DFT results

r2SCAN+rVV10 run on ZnRuTi2 [P4/mmm, #123] finished: unit cell volume = 58.74 Å³, number of formula units Z = 1
DFT-r2SCAN run on AlCu3O6 [P2/m, #10] finished: unit cell volume = 96.90 Å³, number of atoms in the cell = 10
DFT-PBEsol run on Ge2SeS3 [P1, #1] finished: unit cell volume = 477.0 Å³, number of formula units Z = 3, volume per atom = 26.50 Å³
r2SCAN+rVV10 run on InTe2 [I4/mcm, #140] finished: volume of the unit cell (12 atoms) = 370.7 Å³, volume per atom = 30.89 Å³
r2SCAN+D3(BJ) run on Hf3S2Se3Te [Cm, #8] finished: cell volume (Z = 2) = 454.7 Å³
DFT-r2SCAN run on NiAs-type vanadium monosulfide finished: cell volume (Z = 2) = 52.99 Å³
DFT-r2SCAN run on Ga8CoY2 [P4/mmm, #123] finished: volume of the conventional unit cell = 194.8 Å³, number of formula units Z = 1, volume per atom = 17.71 Å³
DFT-HSE06 run on MoSi2C3 [P63mc, #186] finished: unit cell volume (12 atoms) = 132.7 Å³
PBEsol+D3 run on CdMgZnTe3 [Cc] finished: unit cell volume = 752.6 Å³, number of atoms in the cell = 24
PET-OMat-S (machine-learned potential) run on fluorite-type strontium chloride [Fm-3m, #225] finished: unit cell volume (Z = 4) = 349.7 Å³
DFT-r2SCAN run on Li5MgAlSi [R3m] finished: unit cell volume (hexagonal axes) = 394.6 Å³, number of atoms in the cell = 24
DFT-PBE run on La5Sb3 [P63/mcm, #193] finished: unit cell volume (16 atoms) = 528.5 Å³